formula & space group & case & method & remark & result \\
\hline
orthorhombic Ca-Rh-Zn compound Ca$_{2}$RhZn$_{2}$ & Immm & - & DFT-r2SCAN & metallic, and in good metals electrons carry most of the heat & bulk over shear modulus 2.93; longitudinal sound speed 4.05 km/s; transverse sound speed 1.96 km/s; mean sound speed 2.20 km/s; Debye temperature 236 K; minimum lattice thermal conductivity 0.57 W/(m K) \\
SrRhPt & Imma & (011) surface, ending in half a plane of Pt over Sr & DFT-r2SCAN & - & outer atoms move out from slab middle (Pt) -0.16 Å \\
triclinic aluminum oxide Al$_{2}$O$_{3}$ & P1 & - & DFT-r2SCAN & - & mean Bader basin volume (Al) 3.4 Å³; mean Bader basin volume (O) 13.8 Å³ \\
orthorhombic iridium fluoride IrF$_{4}$ & Fdd2 & +0.5% biaxial strain in the (100) plane & DFT-r2SCAN & - & longest distance from Ir to its first shell of neighbours 2.022 Å; strain normal to the (100) plane -0.502 % \\
monoclinic sodium tungsten oxide Na$_{5}$WO$_{6}$ & C2/m & - & DFT-r2SCAN & - & energy of formation -1.95 eV/atom \\
cubic SrF$_{2}$ (110)/tetragonal GeO$_{2}$ (110) interface & - & - & r2SCAN+rVV10 with HSE06 band edges & - & valence offset (film less substrate) -0.902 eV; conduction offset (film less substrate) 4.42 eV \\
monoclinic rubidium gold sulfide RbAuS$_{3}$ & C2/c & - & r2SCAN+rVV10 shifted to the HSE06 gap & - & refractive index at 589 nm (along b) 2.26; refractive index at 589 nm (at 6° from c) 2.32; refractive index at 589 nm (nearly perpendicular to the bc plane) 2.72 \\
triclinic C$_{24}$H$_{22}$CoN$_{8}$O$_{4}$S$_{2}$ & P$\bar{1}$ & - & r2SCAN+rVV10 & - & energy of formation -0.16 eV/atom \\
Sn3AsSe2 & I4/mmm & - & r2SCAN+rVV10 & - & colour CIELAB (L*) 86; colour CIELAB (a*) -2; colour CIELAB (b*) 2; colour CIELAB (C*) 3 \\
BaAgScSe3 & Pnma & - & r2SCAN+rVV10 & - & field gradient Vzz (Ag) 1.79 ×10²¹ V/m²; field gradient's asymmetry (Ag) 0.00; field gradient Vzz (Ba) -2.14 ×10²¹ V/m²; field gradient's asymmetry (Ba) 0.96; quadrupole coupling size (Ba) 12.2 MHz; highest NQR line (Ba) 6.98 MHz \\
triclinic C$_{17}$H$_{15}$BrO$_{3}$ & P$\bar{1}$ & - & r2SCAN+rVV10 & - & electrons per atom (filled shells, Br 4p) 5.0; band centre from the valence band top (filled shells, Br 4p) -3.00 eV \\
monoclinic lithium cerium zirconium sulfide Li$_{3}$Ce$_{2}$ZrS$_{6}$ & C2/m & - & DFT-r2SCAN & - & nearest neighbours (Li–S) 2.55 Å; nearest neighbours (Zr–S) 2.62 Å; nearest neighbours (Ce–S) 2.84 Å \\
RbPbCoCl5 & C2/c & - & r2SCAN+U+rVV10 & - & mean Bader basin volume (Rb) 29.2 Å³; mean Bader basin volume (Pb) 24.4 Å³; mean Bader basin volume (Co) 13.2 Å³; mean Bader basin volume (Cl) 35.2 Å³ \\
amorphous Hf$_{0.73}$La$_{0.21}$Ti$_{0.06}$O$_{1.895}$ & - & - & r2SCAN+rVV10 & a learned potential made the glass; this method failed its lab check; its conductivities tend to be low & Allen-Feldman thermal conductivity (100 K) 0.394 W/(m K); Allen-Feldman thermal conductivity (150 K) 0.540 W/(m K); Allen-Feldman thermal conductivity (200 K) 0.650 W/(m K); Allen-Feldman thermal conductivity (250 K) 0.730 W/(m K); Allen-Feldman thermal conductivity (400 K) 0.857 W/(m K); Allen-Feldman thermal conductivity (500 K) 0.896 W/(m K) \\
CuAuGa2Te4 & I-4 & - & r2SCAN+rVV10 & - & bulk over shear modulus 2.38; longitudinal sound speed 3.66 km/s; transverse sound speed 1.90 km/s; mean sound speed 2.12 km/s; Debye temperature 208 K; minimum lattice thermal conductivity 0.45 W/(m K) \\
hexagonal tungsten nitride W$_{2}$N & P6$_{3}$/mmc & dilute solid solution of aluminum & DFT-r2SCAN & it replaces W & heat of solution at saturation 2.15 eV; change of volume -1.8 Å³ per solute atom \\
Ca3Rh7B2 & R-3m & (01-15) surface & DFT-r2SCAN & - & work function 3.45 eV \\
orthorhombic titanium chromium boride TiCrB$_{2}$ & Amm2 & - & DFT-r2SCAN & - & elastic constant (C44) 212 GPa; elastic constant (C55) 218 GPa; elastic constant (C66) 266 GPa \\
BaCo2GeP & I4mm & - & DFT-r2SCAN & - & volume 18.6 Å³/atom \\
tetragonal CuAuInAlTe$_{4}$ & I$\bar{4}$ & (101)-oriented surface & r2SCAN+rVV10 & - & surface energy 0.40 J/m2 \\
LaScPt2Zn & I-4m2 & - & DFT-r2SCAN & - & field gradient Vzz (La) 10.4 ×10²¹ V/m²; field gradient's asymmetry (La) 0.00; quadrupole coupling size (La) 51.6 MHz; highest NQR line (La) 11.1 MHz; field gradient Vzz (Sc) 1.21 ×10²¹ V/m²; field gradient's asymmetry (Sc) 0.00 \\
La6RuIr & R-3 & - & DFT-r2SCAN & - & electrons per atom (filled shells, La 5d) 2.1; band centre from the Fermi level (filled shells, La 5d) -1.57 eV; electrons per atom (filled shells, La 4f) 0.1; band centre from the Fermi level (filled shells, La 4f) -1.82 eV; electrons per atom (filled shells, Ru 4d) 7.4; band centre from the Fermi level (filled shells, Ru 4d) -2.24 eV \\
cubic sodium iron chromium sulfide NaFeCr$_{4}$S$_{8}$ & F$\bar{4}$3m & - & DFT-HSE06 & - & energy of formation -0.99 eV/atom \\
tetragonal sodium barium lead oxide Na$_{2}$BaPbO$_{4}$ & I$\bar{4}$2m & - & DFT-r2SCAN & signs depend on the cell's orientation & piezoelectric stress coefficient (e14) -0.60 C/m²; piezoelectric stress coefficient (e36) -2.03 C/m² \\